Computed values

| compound | space group | theory | result |
|---|---|---|---|
| MnCoCuO₄ | P4₁22, No. 91 | r2SCAN+U | n(O 2p) per atom summed over filled states 5.0; occupied O 2p band center relative to the valence band maximum -4.91 eV |
| Am₃UO₇ | Cmcm, No. 63 | r2SCAN+U | n(Am 5f) per atom summed over filled states 6.2; occupied Am 5f band center relative to the valence band maximum -1.07 eV; n(O 2p) per atom summed over filled states 4.7; occupied O 2p band center relative to the valence band maximum -4.40 eV |
| CsAgN₂O₆ | C2/m, No. 12 | r²SCAN | n(Cs 5p) per atom summed over filled states 6.0; occupied Cs 5p band center relative to the valence band maximum -6.46 eV; n(Ag 4d) per atom summed over filled states 9.9; occupied Ag 4d band center relative to the valence band maximum -1.23 eV; n(N 2p) per atom summed over filled states 1.8; occupied N 2p band center relative to the valence band maximum -8.30 eV |
| Cr2Mn4Zn3C3 | C2/c | r²SCAN | n(C 2p) per atom summed over filled states 3.4; centre of gravity of the occupied C 2p states with respect to the Fermi energy -4.70 eV |
| AlPd₂La₂ | Immm, No. 71 | r²SCAN | n(Al 3p) per atom summed over filled states 2.1; centre of gravity of the occupied Al 3p states with respect to the Fermi energy -1.99 eV |
| Nb4FeSi3 | I4/mcm | r²SCAN | n(Nb 4d) per atom summed over filled states 4.4; centre of gravity of the occupied Nb 4d states with respect to the Fermi energy -2.53 eV; n(Fe 3d) per atom summed over filled states 6.7; centre of gravity of the occupied Fe 3d states with respect to the Fermi energy -2.82 eV; n(Si 3p) per atom summed over filled states 2.9; centre of gravity of the occupied Si 3p states with respect to the Fermi energy -3.78 eV |
| ZnNbTa₂ | P2₁/m, No. 11 | r²SCAN | n(Ta 5d) per atom summed over filled states 4.1; centre of gravity of the occupied Ta 5d states with respect to the Fermi energy -1.84 eV; n(Nb 4d) per atom summed over filled states 4.6; centre of gravity of the occupied Nb 4d states with respect to the Fermi energy -1.80 eV; n(Zn 3d) per atom summed over filled states 9.9; centre of gravity of the occupied Zn 3d states with respect to the Fermi energy -7.35 eV |
| Zn₂Ir₅SiB₂ | P4/mbm, No. 127 | r²SCAN | n(Ir 5d) per atom summed over filled states 8.1; centre of gravity of the occupied Ir 5d states with respect to the Fermi energy -3.84 eV; n(Zn 3d) per atom summed over filled states 10; centre of gravity of the occupied Zn 3d states with respect to the Fermi energy -7.67 eV; n(Si 3p) per atom summed over filled states 2.8; centre of gravity of the occupied Si 3p states with respect to the Fermi energy -5.69 eV |
| HfInTlBr₆ | P-31c, No. 163 | r2SCAN+rVV10 | n(Tl 6s) per atom summed over filled states 2.0; occupied Tl 6s band center relative to the valence band maximum -4.03 eV; n(Tl 6p) per atom summed over filled states 0.8; n(In 5s) per atom summed over filled states 1.9; occupied In 5s band center relative to the valence band maximum -2.06 eV; n(In 5p) per atom summed over filled states 0.8 |
| In₂AgLa₃ | P4/mmm, No. 123 | r²SCAN | n(La 5d) per atom summed over filled states 2.2; centre of gravity of the occupied La 5d states with respect to the Fermi energy -1.66 eV; n(La 4f) per atom summed over filled states 0.1; centre of gravity of the occupied La 4f states with respect to the Fermi energy -1.10 eV; n(Ag 4d) per atom summed over filled states 9.7; centre of gravity of the occupied Ag 4d states with respect to the Fermi energy -4.99 eV |
| Y₂K₂Sb₂S₉ | Pba2, No. 32 | r²SCAN | n(S 3p) per atom summed over filled states 4.6; occupied S 3p band center relative to the valence band maximum -2.74 eV |
| AlVNb₆ | Cmmm, No. 65 | r²SCAN | n(Nb 4d) per atom summed over filled states 4.3; centre of gravity of the occupied Nb 4d states with respect to the Fermi energy -1.82 eV; n(V 3d) per atom summed over filled states 3.8; centre of gravity of the occupied V 3d states with respect to the Fermi energy -1.34 eV; n(Al 3p) per atom summed over filled states 2.3; centre of gravity of the occupied Al 3p states with respect to the Fermi energy -2.53 eV |
| CoCeGeH | P4/nmm, No. 129 | r²SCAN | n(Ce 5d) per atom summed over filled states 2.2; centre of gravity of the occupied Ce 5d states with respect to the Fermi energy -2.95 eV; n(Ce 4f) per atom summed over filled states 1.1; centre of gravity of the occupied Ce 4f states with respect to the Fermi energy -0.43 eV; n(Co 3d) per atom summed over filled states 7.8; centre of gravity of the occupied Co 3d states with respect to the Fermi energy -2.13 eV |
| C₁₁H₁₃N₃O₃ | P2₁, No. 4 | r2SCAN+rVV10 | n(C 2p) per atom summed over filled states 2.8; occupied C 2p band center relative to the valence band maximum -4.86 eV; n(H 1s) per atom summed over filled states 0.6; occupied H 1s band center relative to the valence band maximum -6.02 eV; n(O 2p) per atom summed over filled states 4.9; occupied O 2p band center relative to the valence band maximum -3.96 eV |
| Zn₂Pd₃Ca | P6/mmm, No. 191 | r²SCAN | n(Pd 4d) per atom summed over filled states 9.6; centre of gravity of the occupied Pd 4d states with respect to the Fermi energy -2.92 eV; n(Zn 3d) per atom summed over filled states 10; centre of gravity of the occupied Zn 3d states with respect to the Fermi energy -7.31 eV |
| InRu₅Sc₄ | P4/mmm, No. 123 | r²SCAN | n(Sc 3d) per atom summed over filled states 1.8; centre of gravity of the occupied Sc 3d states with respect to the Fermi energy -1.76 eV; n(Ru 4d) per atom summed over filled states 7.6; centre of gravity of the occupied Ru 4d states with respect to the Fermi energy -1.60 eV; n(In 5s) per atom summed over filled states 1.0; centre of gravity of the occupied In 5s states with respect to the Fermi energy -6.20 eV |
| Pu₂CrTl₃Se₆ | C2/m, No. 12 | r2SCAN+rVV10 | n(Tl 6s) per atom summed over filled states 1.9; occupied Tl 6s band center relative to the valence band maximum -5.14 eV; n(Tl 6p) per atom summed over filled states 0.9; n(Cr 3d) per atom summed over filled states 4.7; occupied Cr 3d band center relative to the valence band maximum -2.59 eV; n(Pu 6d) per atom summed over filled states 2.0 |
| Au₂PtY | I-4m2, No. 119 | r²SCAN | n(Y 4d) per atom summed over filled states 2.2; centre of gravity of the occupied Y 4d states with respect to the Fermi energy -3.62 eV; n(Pt 5d) per atom summed over filled states 9.1; centre of gravity of the occupied Pt 5d states with respect to the Fermi energy -3.11 eV; n(Au 5d) per atom summed over filled states 9.6; centre of gravity of the occupied Au 5d states with respect to the Fermi energy -5.15 eV |
| Rh₂AcSi | Cmcm, No. 63 | r²SCAN | n(Si 3p) per atom summed over filled states 2.6; centre of gravity of the occupied Si 3p states with respect to the Fermi energy -3.77 eV |
| NbTiCoO₆ | P4₂nm, No. 102 | r2SCAN+U | n(Co 3d) per atom summed over filled states 7.1; occupied Co 3d band center relative to the valence band maximum -2.33 eV; n(Ti 3d) per atom summed over filled states 1.8; occupied Ti 3d band center relative to the valence band maximum -3.66 eV; n(Nb 4d) per atom summed over filled states 2.4; occupied Nb 4d band center relative to the valence band maximum -4.24 eV |
| BeAgAsO₄ | I-4, No. 82 | r²SCAN | n(O 2p) per atom summed over filled states 5.0; occupied O 2p band center relative to the valence band maximum -3.88 eV |
| RuNb₂B₂ | P4/mbm, No. 127 | r²SCAN | n(Nb 4d) per atom summed over filled states 4.0; centre of gravity of the occupied Nb 4d states with respect to the Fermi energy -3.55 eV; n(Ru 4d) per atom summed over filled states 7.1; centre of gravity of the occupied Ru 4d states with respect to the Fermi energy -3.43 eV; n(B 2p) per atom summed over filled states 2.5; centre of gravity of the occupied B 2p states with respect to the Fermi energy -4.13 eV |
| ThZnN₂ | R-3m, No. 166 | r²SCAN | n(Zn 3d) per atom summed over filled states 9.9; occupied Zn 3d band center relative to the valence band maximum -6.57 eV; n(Th 6d) per atom summed over filled states 1.7; occupied Th 6d band center relative to the valence band maximum -2.43 eV; n(Th 5f) per atom summed over filled states 0.7; occupied Th 5f band center relative to the valence band maximum -1.30 eV |
| Au₃Ag₂Pt₂ | C2/m, No. 12 | r²SCAN | n(Pt 5d) per atom summed over filled states 9.1; centre of gravity of the occupied Pt 5d states with respect to the Fermi energy -2.69 eV; n(Ag 4d) per atom summed over filled states 9.9; centre of gravity of the occupied Ag 4d states with respect to the Fermi energy -4.51 eV; n(Au 5d) per atom summed over filled states 9.8; centre of gravity of the occupied Au 5d states with respect to the Fermi energy -4.28 eV |